Simulation summary

melt-quenched amorphous In0.92Sn0.08O1.54 by r2SCAN+rVV10 (remark: a learned potential made the glass; this method failed its lab check; its conductivities tend to be low) → κAF at 600 K 0.918 W/(m K)
amorphous In84Si16 oxide by r2SCAN+rVV10 (remark: a learned potential made the glass; this method failed its lab check; its conductivities tend to be low) → κAF at 100 K 0.418 W/(m K), κAF at 150 K 0.540 W/(m K), κAF at 200 K 0.622 W/(m K), κAF at 250 K 0.677 W/(m K), κAF at 400 K 0.761 W/(m K), κAF at 500 K 0.786 W/(m K)
melt-quenched amorphous Ta2O5/PbO-doped TiO2 (16.3 mol% Ta2O5 and 5.8 mol% PbO) by r2SCAN+rVV10 (remark: a learned potential made the glass; this method failed its lab check; its conductivities tend to be low) → κAF at 600 K 1.07 W/(m K)
melt-quenched amorphous HfO2-TiO2-Al2O3 (20.9 mol% TiO2 and 9.9 mol% Al2O3, balance HfO2) by r2SCAN+rVV10 (remark: a learned potential made the glass; this method failed its lab check; its conductivities tend to be low) → κAF at 100 K 0.390 W/(m K), κAF at 150 K 0.562 W/(m K), κAF at 200 K 0.698 W/(m K), κAF at 250 K 0.801 W/(m K), κAF at 400 K 0.972 W/(m K), κAF at 500 K 1.03 W/(m K)
melt-quenched amorphous Al2O3-MgO-SiO2 (34.8 mol% MgO and 13.6 mol% SiO2, balance Al2O3) by r2SCAN+rVV10 (remark: a learned potential made the glass; this method failed its lab check; its conductivities tend to be low) → κAF at 600 K 1.76 W/(m K)
melt-quenched amorphous Sc2O3-Ta2O5 (50 mol% Ta2O5, balance Sc2O3) by r2SCAN+rVV10 (remark: a learned potential made the glass; this method failed its lab check; its conductivities tend to be low) → κAF at 600 K 1.07 W/(m K)
melt-quenched amorphous ZrO2-SiO2-TeO2 (32 mol% ZrO2 and 17 mol% SiO2, balance TeO2) by r2SCAN+rVV10 (remark: a learned potential made the glass; this method failed its lab check; its conductivities tend to be low) → κAF at 600 K 0.684 W/(m K)
amorphous As17Se83 by r2SCAN+rVV10 (remark: a learned potential made the glass; this method failed its lab check; its conductivities tend to be low) → κAF at 600 K 0.144 W/(m K)